Computed values

According to r2SCAN+rVV10, hexagonal ZrS2 (P63mc, No. 186) has a net moment of 0.00 μB per formula unit.

According to DFT-r2SCAN, tetragonal Cs2MgSiO4 (I-4, No. 82) has a net moment of 0.00 μB per formula unit.

At the DFT-PBE level, cubic V3Co3C (Fd-3m, No. 227) shows a net moment of 0.00 μB per formula unit.

At the DFT (LDA) level, orthorhombic TiSiCSn (Pmm2, No. 25) shows a net moment of 0.00 μB per formula unit.

At the PBE+U level, rhombohedral Gd2Fe15Cu2 (R-3m, No. 166) (remark: another spin order may be lower) shows a net moment of 15.64 μB per formula unit.

At the r2SCANh level, AgRhS2 (P21/m) shows a net moment of 0.00 μB per formula unit.

According to DFT-r2SCAN, rhombohedral Sr6Rh5O15 (R32, No. 155) has a net moment of 0.00 μB per formula unit.

At the r2SCAN+rVV10 level, L12 AgAu3 (Pm-3m, No. 221) shows a net moment of 0.00 μB per formula unit.

At the DFT (LDA) level, Ni5Cu3 (Cmmm) shows a net moment of 1.51 μB per formula unit.

According to DFT-r2SCAN, La2Ni9Zn8 (R-3m) has a net moment of 0.00 μB per formula unit.

According to r2SCAN+rVV10, tetragonal TiTe4 (P4/mcc, No. 124) has a net moment of 0.00 μB per formula unit.

According to DFT-r2SCAN, hexagonal BaPd2Ga3 (P6/mmm, No. 191) has a net moment of 0.00 μB per formula unit.

At the DFT-HSE06 level, LiGeBO4 (I-4) shows a net moment of 0.00 μB per formula unit.

At the DFT-r2SCAN level, hexagonal Pd5Pb (P6/mmm, No. 191) shows a net moment of 0.00 μB per formula unit.

At the DFT-r2SCAN level, monoclinic Cs3Rb2Ti8O18 (Pm, No. 6) (remark: the magnetic order is undecided) shows a net moment of 0.99 μB per formula unit.

At the optB86b-vdW level, trigonal Ru5Co7 (P3m1, No. 156) (remark: another spin order may be lower) shows a net moment of 9.81 μB per formula unit.

According to r2SCAN+rVV10, K2SrO2 (Pbcn) has a net moment of 0.00 μB per formula unit.

At the DFT-r2SCAN level, monoclinic MnFe4Ge3 (Pm, No. 6) shows a net moment of 0.00 μB per formula unit.

According to DFT-r2SCAN, Ca6AuO8 (I4/mmm) has a net moment of 0.00 μB per formula unit.

At the DFT-r2SCAN level, ZnMnO2 (Pmn21) shows a net moment of 0.00 μB per formula unit.

At the rVV10 level, tetragonal MnFeTe2 (P-4m2, No. 115) (remark: doubtful: the cells may be in different spin or electronic states, so their differences needn't come from the stated change; other calculations of this phase find no net moment) shows a net moment of 3.76 μB per formula unit.

According to PBE+D3, alpha-Co2Si has a net moment of 0.46 μB per formula unit.

According to r2SCANh, rhombohedral AgSn2Se2I (R3m, No. 160) has a net moment of 0.00 μB per formula unit.

According to DFT-PBEsol, Pt5HgP (P4/mmm) has a net moment of 0.00 μB per formula unit.

At the DFT-r2SCAN level, tetragonal NaZn2InTe4 (I-42m, No. 121) shows a net moment of 0.00 μB per formula unit.

At the r2SCAN+rVV10 level, tetragonal PbBiScO6 (P42nm, No. 102) shows a net moment of 0.00 μB per formula unit.

According to DFT-r2SCAN, tetragonal Sr10Ca2Al14O32Te (I-4, No. 82) has a net moment of 0.00 μB per formula unit.

At the DFT-r2SCAN level, monoclinic Cs3LuF6 (P21/c, No. 14) shows a net moment of 0.00 μB per formula unit.

According to DFT-r2SCAN, trigonal TiNb (P-3c1, No. 165) has a net moment of 0.00 μB per formula unit.

At the DFT-r2SCAN level, cubic Ba2YbTaO6 (Fm-3m, No. 225) (remark: the magnetic order is undecided) shows a net moment of 1.0 μB per formula unit.

According to DFT-HSE06, Mn2STe (Pmc21) (remark: another spin order may be lower) has a net moment of 10.00 μB per formula unit.

According to r2SCAN+U+rVV10, monoclinic In3Cr2Cl7 (C2/m, No. 12) has a net moment of 8.00 μB per formula unit.